Computed values

We ran DFT-LDA on CaCo₂O₄ (Cmcm, #63) and found that its unit-cell volume (Z = 4) is 252.5 Å³.

When Ag₂FH₂Rb (I4/mmm, #139) is calculated with DFT (PBEsol), the unit cell volume (12 atoms) is 195.6 Å³ and the volume per atom is 16.30 Å³.

We ran DFT (PBE) on SiTeZr (P4/nmm, #129) and found that its unit-cell volume (Z = 2) is 139.9 Å³.

We ran DFT (PBE) on AlO₃Y (C2/m, #12) and found that its conventional cell volume is 241.5 Å³ and its number of formula units Z is 4.

We ran DFT (PBEsol) on AlN and found that its cell volume V (Z = 2) is 41.84 Å³.

When Li2HgSiS2Se2 (Aem2) is calculated with PET-OMat-S (machine-learned potential), the unit cell volume (Z = 4) is 742.9 Å³.

We ran HSE06 hybrid DFT on HfFeGa2 (Cmcm) (remark: doubtful) and found that its unit cell volume is 258.9 Å³, its number of atoms in the cell is 16 and its volume per atom is 16.18 Å³.

We ran DFT (PBE) on GeSnTe₂ (Cm, #8) and found that its unit cell volume is 737.8 Å³, its number of formula units Z is 6 and its volume per atom is 30.74 Å³.

When monoclinic Ga₂O₃ is calculated with r2SCAN meta-GGA, the unit cell volume is 211.9 Å³ and the number of formula units Z is 4.

When Ni₃Sr (Pmmn, #59) is calculated with r2SCAN meta-GGA, the cell volume V is 145.5 Å³ and the number of formula units Z is 2.

We ran revPBE on Y5Pb3 (P63/mcm) and found that its conventional cell volume is 484.6 Å³ and its number of formula units Z is 2.

When Pt₃SSe₅ (P31m, #157) is calculated with DFT-LDA (remark: doubtful: it relaxed to a cell whose proportions differ from the given one's by over 8%), the unit cell volume (Z = 1) is 169.0 Å³.

When Cs2HgCd2Te4 (Ibam) is calculated with r2SCAN+rVV10, the volume of the unit cell is 1366 Å³ and the number of formula units Z is 4.

When AsBO₃Sr₃ (P6₃/mmc, #194) is calculated with MACE-MPA-0 (machine-learned potential), the unit cell volume (16 atoms) is 315.5 Å³.

We ran HSE06 hybrid DFT on Ge₂LaNi₂Zr (P-3m1, #164) and found that its unit cell volume (Z = 1) is 109.8 Å³.

When CuHgNaSe₄Sn (I-4, #82) is calculated with SevenNet-0 (machine-learned potential), the cell volume is 456.8 Å³, the number of formula units Z is 2 and the volume per atom is 28.55 Å³.

We ran PBE+D3(BJ) on Pt₂Se₆V (C2/m, #12) and found that its volume of the conventional unit cell (18 atoms) is 360.0 Å³ and its volume per atom is 20.00 Å³.

When 3C-CSi is calculated with vdW-DF-cx, the unit cell volume is 84.60 Å³ and the number of formula units Z is 4.

We ran HSE06 hybrid DFT on AlSbTeZn (R3m, #160) and found that its volume of the conventional unit cell (hexagonal axes) is 350.1 Å³ and its number of formula units Z is 3.

We ran BLYP on Al₄Ba (I4/mmm, #139) and found that its unit-cell volume is 255.6 Å³ and its number of atoms in the cell is 10.

When C₃Ge (P-4m2, #115) is calculated with DFT-LDA, the cell volume V is 33.03 Å³ and the number of atoms in the cell is 4.

When Lu₃O₂₄SiV₈ (P1, #1) is calculated with HSE06 hybrid DFT, the unit cell volume (36 atoms) is 411.8 Å³ and the volume per atom is 11.44 Å³.

When CoMn₃Si₄Y₂ (P-4m2, #115) is calculated with r2SCAN meta-GGA, the cell volume V (10 atoms) is 156.0 Å³.

When Co₂FeNi₂Pd₃ (Pm, #6) is calculated with MACE-MPA-0 (machine-learned potential), the volume of the conventional unit cell is 104.0 Å³ and the number of atoms in the cell is 8.

When Fe₂Mn₂Si₄Th (P4mm, #99) is calculated with r2SCAN meta-GGA, the volume of the conventional unit cell (9 atoms) is 123.9 Å³.

We ran r2SCAN+rVV10 on Sb₂SnTe₄ (P2/m, #10) and found that its unit-cell volume is 233.7 Å³ and its number of atoms in the cell is 7.

When Bi₇CaCu₇O₈Se₈Tc (Pm, #6) is calculated with r2SCAN meta-GGA, the unit-cell volume is 564.5 Å³ and the number of atoms in the cell is 32.

We ran WC on defect stannite Ga₂Se₄Zn and found that its unit cell volume is 328.5 Å³ and its number of atoms in the cell is 14.

When Ga₄Sr₃ (Immm, #71) is calculated with PET-OMat-S (machine-learned potential), the cell volume V is 412.9 Å³ and the number of formula units Z is 2.

We ran r2SCAN+rVV10 on paraelectric LiNbO₃ (R-3c, #167) and found that its unit-cell volume (hexagonal axes, Z = 6) is 316.5 Å³ and its volume per atom is 10.55 Å³.

When V5Al3 (I-4m2) is calculated with r2SCAN meta-GGA, the unit cell volume is 222.1 Å³ and the number of formula units Z is 2.

We ran HSE06 hybrid DFT on Cl₆CsHgIn (P312, #149) and found that its volume of the conventional unit cell is 314.8 Å³, its number of atoms in the cell is 9 and its volume per atom is 34.97 Å³.